Computed values

| Compound | Space group | Method | Remark | Result |
|---|---|---|---|---|
| beta-brass (CuZn) | Pm3̄m, cubic | vdW-DF3-opt2 | - | unit cell volume 25.38 Å³; number of atoms in the cell 2 |
| monoclinic CaNb₁₅C₈ | Cm, monoclinic | r2SCAN | - | unit cell volume (48 atoms) 691.2 Å³ |
| orthorhombic TaTiCo | Ima2, orthorhombic | vdW-DF3-opt2 | - | unit cell volume 176.5 Å³; number of atoms in the cell 12 |
| Pb4SeS3 | Pm-3m | MACE-MPA-0 (machine-learned potential) | - | unit cell volume 224.4 Å³; number of atoms in the cell 8; volume per atom 28.05 Å³ |
| trigonal BaCd(SO₄)₂ | P321, trigonal | HSE06 | - | unit cell volume (Z = 1) 182.6 Å³ |
| Sc2O2Se | P-3m1 | GAM | - | unit cell volume 74.74 Å³; number of formula units Z 1; volume per atom 14.95 Å³ |
| orthorhombic TiGeSiO₆ | I2₁2₁2₁, orthorhombic | HSE06 | - | unit cell volume 483.8 Å³; number of atoms in the cell 36 |
| Mg2TeS | Pm | vdW-DF-cx | - | unit cell volume (12 atoms) 340.0 Å³ |
| tetragonal ThPd₂Ge₂ | I4/mmm, tetragonal | r2SCAN | - | unit cell volume 189.4 Å³; number of atoms in the cell 10; volume per atom 18.94 Å³ |
| BiTe | P-3m1 | r2SCAN+rVV10 | - | unit cell volume 419.2 Å³; number of atoms in the cell 12 |
| MoPtSi | I4mm | PBEsol | - | unit cell volume 84.90 Å³; number of atoms in the cell 6; volume per atom 14.15 Å³ |
| FrCrSe2 | R-3m | HSE06 | - | unit cell volume (hexagonal axes) 325.4 Å³; number of atoms in the cell 12 |
| trigonal YSc₂N₃ | P3̄m1, trigonal | PET-MAD-S 1.6+D3(BJ) (machine-learned potential) | - | unit cell volume 73.40 Å³; number of atoms in the cell 6 |
| monoclinic Ge₃Si | C2/m, monoclinic | LDA | - | unit cell volume 339.1 Å³; number of atoms in the cell 16 |
| monoclinic Cd₄Hg₂Se₂TeS₃ | C2, monoclinic | PBEsol | doubtful: it relaxed to a cell whose proportions differ from the given one's by over 8% | unit cell volume (Z = 2) 659.2 Å³; volume per atom 27.47 Å³ |
| Ti3Ru4Zn | R-3m | PET-OMat-S (machine-learned potential) | - | unit cell volume (hexagonal axes) 344.6 Å³; number of formula units Z 3 |